First-principles data

At the r2SCAN+D4 level, tetragonal CsK₂AsO₄ [I4̄2m, no. 121] shows a lowest optical phonon at the zone centre (negative if imaginary) of 53.72 cm⁻¹, a mean electronic relative permittivity of 2.559, a long-wavelength refractive index (mean over directions) of 1.600 and a birefringence (extraordinary less ordinary index) of 0.000.
At the GGA-PBEsol level, hexagonal LiVI₃ [P6₃/mmc, no. 194] (remark: not the ground state) shows a lowest optical phonon at the zone centre (negative if imaginary) of -176.3 cm⁻¹.
At the HISS level, rhombohedral Ti₂AlC [R3̄m, no. 166] (biaxially strained by -1.5% in the (112̄0) plane) shows a lowest optical phonon at the zone centre (negative if imaginary) of 200.2 cm⁻¹.
At the PET-MAD-S 1.6 (machine-learned potential) level, NiAuPb2 [P-3m1] (-1.2% biaxial strain in the (10-10) plane) shows a lowest optical phonon at the zone centre (negative if imaginary) of 73.96 cm⁻¹.
At the PET-OMAD-S (machine-learned potential) level, orthorhombic Nb₂TaMo [Pmmm, no. 47] (in the Nb₂WMo lattice) shows a lowest optical phonon at the zone centre (negative if imaginary) of 133.7 cm⁻¹.
According to GGA-PBEsol, NiAs-type titanium monoselenide [P6₃/mmc, no. 194] has a lowest optical phonon at the zone centre (negative if imaginary) of 174.7 cm⁻¹.
At the r²SCAN level, monoclinic Al₃SeS [P2/m, no. 10] shows a lowest optical phonon at the zone centre (negative if imaginary) of -125.2 cm⁻¹.
According to MACE-MPA-0 (machine-learned potential), cubic MnAu₂Ga [Fm3̄m, no. 225] (+2.4% [110] uniaxial strain) has a lowest optical phonon at the zone centre (negative if imaginary) of 69.00 cm⁻¹.
At the HSE level, TaMnIrAl [F-43m] shows a lowest optical phonon at the zone centre (negative if imaginary) of 178.8 cm⁻¹.
At the GGA-PBEsol level, NaMoIn2F6 [Fm-3m] shows a lowest optical phonon at the zone centre (negative if imaginary) of -67.79 cm⁻¹.
According to rVV10, As2SnSe5 [P1] (on the lattice of Sb2SnSe5) has a lowest optical phonon at the zone centre (negative if imaginary) of 34.84 cm⁻¹.
According to r²SCAN, trigonal LiAgPbF₆ [P312, no. 149] has a lowest optical phonon at the zone centre (negative if imaginary) of -39.22 cm⁻¹.
According to GGA-PBEsol, orthorhombic distrontium cuprate [Immm, no. 71] (+2.4% biaxial strain in (001), no Poisson relaxation) has a lowest optical phonon at the zone centre (negative if imaginary) of 112.0 cm⁻¹.
According to PET-OMat-S (machine-learned potential), tetragonal CaZr₂Co₂ [I4/mmm, no. 139] has a lowest optical phonon at the zone centre (negative if imaginary) of 118.9 cm⁻¹.
At the GFN1-xTB (tight binding) level, monoclinic zirconium trisulfide [P2₁/m, no. 11] (+2% [100] uniaxial strain) (remark: doubtful: it relaxed to a cell whose proportions differ from the given one's by over 8%) shows a lowest optical phonon at the zone centre (negative if imaginary) of 77.66 cm⁻¹.
At the r²SCAN level, ilmenite-type zinc metasilicate [R3̄, no. 148] (-1.5% [11̄00] uniaxial strain) shows a lowest optical phonon at the zone centre (negative if imaginary) of 148.5 cm⁻¹.